optB88-vdW gives Ti2Pd in Fmmm a unit cell volume (Z = 4) of 193.0 Å³.

r2SCAN gives Na₂GeO₃ in Cc a volume of the unit cell of 320.2 Å³, a number of atoms in the cell of 24 and a volume per atom of 13.34 Å³.

r2SCAN+U predicts that MnAsO₄ in P2₁/c has a cell volume V (Z = 2) of 118.1 Å³.

PBEsol gives Li2MgSnSe4 in P2/m a cell volume (8 atoms) of 163.5 Å³.

r2SCAN+D3(BJ) gives Cd₂HgSeS₂ in Imm2 a volume of the unit cell of 315.5 Å³, a number of atoms in the cell of 12 and a volume per atom of 26.29 Å³.

HISS+SOC predicts that NaBiHf₂O₆ in Imm2 has a conventional cell volume (Z = 2) of 262.9 Å³ and a volume per atom of 13.14 Å³.

r2SCAN+U gives Rb2CrO3 in Cmce a unit-cell volume (48 atoms) of 911.0 Å³.

PET-MAD-S 1.6 (machine-learned potential) gives Rh₃Cu in P6̄m2 a volume of the unit cell of 53.52 Å³, a number of atoms in the cell of 4 and a volume per atom of 13.38 Å³.

Stillinger-Weber (force field) gives Cd3ZnS2Se2 in Pm a volume of the unit cell of 199.1 Å³ and a number of atoms in the cell of 8.

rev-vdW-DF2 gives CdI2-type TiTe₂ a unit cell volume (3 atoms) of 79.42 Å³ and a volume per atom of 26.47 Å³.

PBEsol predicts that Cs2TcBr6 in Fm-3m has a unit-cell volume (Z = 4) of 1153 Å³.

PBE gives Na₂LiInF₆ in Fm3̄m a volume of the unit cell (40 atoms) of 545.1 Å³.

PET-MAD-S 1.6 (machine-learned potential) predicts that HfZrAg in P4/nmm has a cell volume V of 125.3 Å³ and a number of atoms in the cell of 6.

r2SCAN+rVV10 gives Cs3Ba2SrBi3 in Amm2 a unit cell volume (Z = 2) of 852.7 Å³.

HSEsol predicts that Ba₂₄AuIn₁₆P₃₁ in P1 has a unit cell volume (Z = 1) of 2112 Å³.

LDA predicts that Ta in Im-3m has a conventional cell volume of 34.36 Å³ and a number of atoms in the cell of 2.

r2SCAN+U+rVV10 gives Mn2WO7 in C2/c a cell volume V (Z = 8) of 812.0 Å³.

r2SCAN predicts that HfTi₅C₃ in P31m has a unit cell volume of 124.6 Å³ and a number of atoms in the cell of 9.

PET-OMAD-S (machine-learned potential) predicts that ZrGe₂ in P6₂22 has a cell volume (Z = 3) of 159.0 Å³.

PBE gives HfZr₂SiO₈ in Cmm2 a unit cell volume (24 atoms) of 279.0 Å³.

MACE-MPA-0 (machine-learned potential) gives orthorhombic perovskite MgTiO₃ a unit cell volume (20 atoms) of 202.8 Å³.

r2SCAN predicts that BaCa2Zr2O7 in Cmc21 has a conventional cell volume of 689.8 Å³, a number of formula units Z of 4 and a volume per atom of 14.37 Å³.

r2SCAN+rVV10 predicts that C₁₃H₁₄N₂O in P1̄ has a volume of the conventional unit cell of 519.0 Å³ and a number of atoms in the cell of 60.

HSEsol gives ordered Mo₀.₈W₀.₂ in P1̄ a unit cell volume of 76.09 Å³ and a number of atoms in the cell of 5.

PBEsol gives AgPd₂Sn in Pmm2 a volume of the unit cell (8 atoms) of 130.8 Å³.

r2SCAN+rVV10 gives CaTlSBr in R3m a cell volume (hexagonal axes, 12 atoms) of 348.9 Å³.

HSE06 gives Cd₅SSe₂Te₂ in R3m a unit cell volume (hexagonal axes, 30 atoms) of 731.2 Å³.

PET-OMat-S (machine-learned potential) predicts that PbHgSi2P4 in I-4 (remark: doubtful: it relaxed to a cell whose proportions differ from the given one's by over 8%) has a volume of the conventional unit cell (Z = 2) of 370.3 Å³ and a volume per atom of 23.14 Å³.

r2SCAN+D3(BJ) gives Ba₂AgAs in Fm3̄m a unit-cell volume of 512.2 Å³ and a number of atoms in the cell of 16.

PET-OMat-S (machine-learned potential) predicts that MgRuCuSn in F4̄3m has a unit-cell volume of 255.9 Å³, a number of formula units Z of 4 and a volume per atom of 15.99 Å³.

r2SCAN+rVV10 gives I₂O₅ in P2₁/c a cell volume V of 418.6 Å³, a number of formula units Z of 4 and a volume per atom of 14.95 Å³.

r2SCAN gives LaZnAlGaGe in P4mm a volume of the conventional unit cell (Z = 4) of 400.3 Å³.